compound & symmetry & system & method & remark & result & measured \\
\hline
Rh2ZnSn4 & R-3m & - & r²SCAN & - & L* 77; a* (CIELAB colour) 4; b* coordinate in CIELAB colour space -1; CIELAB chroma C* 4 & - \\
trigonal Co7GaLu4 & #164 & - & r²SCAN & - & G 25 GPa; Young's modulus 71 GPa & - \\
orthorhombic F5HPb2 & #63 & - & r2SCAN+rVV10 shifted to the HSE06 gap & - & real part of the refractive index for E ∥ a at 589 nm 1.58; index of refraction along b at a wavelength of 589 nm 1.56; c-axis refractive index at 589 nm 1.59 & - \\
DyPtSb & F-43m & at 300 K & r²SCAN & - & lattice thermal conductivity (kL) 5.6 W/(m·K); monoisotopic lattice thermal conductivity 5.7 W/(m·K); lattice thermal conductivity κL for 100 nm grains 3.8 W/(m·K); lattice thermal diffusivity (D_lat) 3.3 mm²/s; constant-volume heat capacity 1.71 MJ/(m³ K); heat-capacity-weighted phonon–phonon linewidth in per cent of frequency 0.90 & - \\
I4/mcm SrS2(100) on C2/c BiVO4(11-1), fit 2 & - & - & r2SCAN+rVV10 & - & separation work 0.983 J/m^2; shortest nearest-neighbour distance across the interface 2.46 Å; interface dipole Δ 0.644 eV & - \\
hexagonal Ca6RuSb2 & #189 & - & r2SCAN+rVV10 & - & maximum spin moment within an atomic sphere 0.59 μ_B & - \\
P63/mmc AuSn(10-11) on Fm-3m TiN(100) & - & - & r2SCAN+rVV10 & - & separation work 1.14 J/m^2; shortest nearest-neighbour distance across the interface 2.35 Å & - \\
RbY(SeO3)Cl2 & P-1 & (001) surface, ending in Rb over Cl, Cl, Se, O and O, from the bulk band edges & HSE & - & surface ionization potential (IP) 7.23 eV & - \\
tetragonal AlIr4Si2SnSr4 & #107 & - & MACE-MPA-0 (machine-learned potential) & - & heat of formation -0.61 eV per atom & - \\
trigonal CdMg4O6Zn & #164 & - & AM05 & - & heat of formation -2.22 eV per atom & - \\
α-protactinium & - & - & r²SCAN & - & incompressibility 100 GPa & bulk modulus = 118 GPa (Pa-I, body-centered tetragonal, 298 K, isothermal, Birch-Murnaghan fit, high-pressure X-ray diffraction) \\
Pb4(BO3)2(SO4) & P21/c & - & r2SCANh & - & calculated minimum direct band gap 4.33 eV & band gap = 4.03 eV (monoclinic) \\
orthorhombic chromium(VI) oxide & #40 & - & r2SCAN+rVV10 & - & B/G 2.27; vl 3.46 km s⁻¹; transverse elastic wave velocity vt 1.82 km s⁻¹; vm 2.04 km s⁻¹; Debye temperature 254 K; minimum lattice thermal conductivity 0.69 W/(m·K) & - \\
monoclinic Co2O14P4Si & #15 & - & r2SCAN+U & - & heat of formation -2.36 eV per atom & - \\
TiTaCrMn & F-43m & - & r²SCAN & - & N_3d(EF) of Ti in states/(eV·Ti atom) 0.81; N_5d(EF) of Ta in states/(eV·Ta atom) 0.46; N_3d(EF) of Cr in states/(eV·Cr atom) 1.19; N_3d(EF) of Mn in states/(eV·Mn atom) 0.63 & - \\
wurtzite GaN & P63mc & Cd on Ga's site next to Li on Ga's site & HSE & - & E_bind (energy cost of separating the pair) for EF at midgap -0.56 eV; E_bind (energy cost of separating the pair) for EF at the CBM -0.95 eV & - \\
trigonal F2LiMn3S4 & #164 & P replacing S (PS) (3-fold site), substitution level 1/12 & PBEsol+DMFT & - & maximum dynamically screened moment of a d shell in the paramagnetic state 4.671 μ_B; highest instantaneous on-site magnetic moment of the d electrons 4.702 μ_B & - \\
monoclinic Al3As4Ga2InSb2 & #8 & - & PET-OMat-S (machine-learned potential) & - & incompressibility 54 GPa & - \\
orthorhombic Co6Sc3TiZr2 & #65 & -2.4% (001) biaxial strain & r²SCAN & doubtful & softest optical mode frequency at q = 0 (negative if unstable) 120.6 1/cm & - \\
rhombohedral InO8Sc3Zn2 & #166 & in the Zn2Al3InO8 lattice & HSE & - & calculated lowest direct band-gap energy E_dir 5.182 eV & - \\
Ba2PaBr8 & C2/m & - & r2SCAN+rVV10 & - & Pa magnetic moment 0.97 μ_B & - \\
2H-silicon carbide & #186 & input structure: wurtzite (B4) & LDA & - & heat of formation -0.26 eV per atom & SiC (phase not stated): formation enthalpy = -65.3 kJ/mol (298 K) \\
orthorhombic SSeTe4Zn6 & #23 & -1.6% (010) biaxial strain & Stillinger-Weber (force field) & doubtful: it relaxed to a cell whose proportions differ from the given one's by over 8% & volume per atom 24.4 Å^3/atom & - \\
tetragonal B2GeIr5Mn2 & #127 & - & r²SCAN & - & modulus of the germanium nuclear quadrupole coupling e²Qq/h 41.4 MHz; frequency of the uppermost Ge NQR line 6.90 MHz; Vzz(B) 0.28 ×10²¹ V/m²; modulus of the boron nuclear quadrupole coupling e²Qq/h 0.278 MHz & - \\
orthorhombic Co2GaY & #51 & - & r²SCAN & - & G 49 GPa & - \\
monoclinic CrO6SnSr2 & #12 & - & r2SCAN+U shifted to the HSE06 gap & - & n(0) 2.12; electronic dielectric constant 4.49; real refractive index (589 nm) 2.23; long-wavelength refractive-index anisotropy 0.166; birefringence at a wavelength of 589 nm 0.245; direct absorption edge (α = 1 μm⁻¹) 2.38 eV & - \\
orthorhombic BaFe2Se3 & #26 & T/K = 300 & r2SCAN+rVV10 & - & median vg (heat carriers, lowest-κ direction) 1.3 km s⁻¹; median τph (heat carriers, lowest-κ direction) 9.4 ps & - \\
orthorhombic Au2BiRb4Sb & #38 & - & r2SCAN+rVV10 shifted to the HSE06 gap & - & calculated absorption threshold measured from the band-gap energy 0.32 eV; direct absorption edge (α = 10 μm⁻¹) 2.24 eV; direct optical absorption coefficient α at λ = 589 nm 1.9 per μm; ideal solar cell efficiency for a 0.5 μm thick absorber with direct absorption only 22.1 % & - \\
BiTaS4 & P2/m & - & r2SCAN+D3(BJ)+SOC & - & volume per atom 23.4 Å^3/atom & - \\
tetragonal Al2BaSi2 & #139 & - & r²SCAN & - & real part of the dielectric function at 633 nm 18; imaginary part of the dielectric function at 633 nm 11 & - \\
SrLaMnTaO6 & Pc & at 600 K & r2SCAN+U & - & upper cut-off frequency enclosing 50% of the integrated spectral thermal conductivity κ(ω) 48 1/cm; upper cut-off frequency enclosing 90% of the integrated spectral thermal conductivity κ(ω) 160 1/cm & - \\
monoclinic AgF11FeZr2 & #12 & - & r2SCAN+U & - & energy above the convex hull 43 meV per atom; mass density 4.10 g/cm^3 & - \\